Computed values

Calculations on GaMo3C2 [P63/mmc] with vdW-DF2 (remark: doubtful: it includes the strain energy of another functional's geometry) yield an E_f of 0.09 eV atom⁻¹.